1. LaPdGaGe2 in No. 119: DFT-r2SCAN unscreened plasma frequency 3.12 eV, RMS Fermi velocity 5.63 ×10⁵ m/s, ρλ 30.1 ×10⁻¹⁶ Ω m², plasma frequency along the direction where it is lowest 3.01 eV, plasma frequency along the direction where it is highest 3.17 eV, ρλ product along the best axis 29.2 ×10⁻¹⁶ Ω m²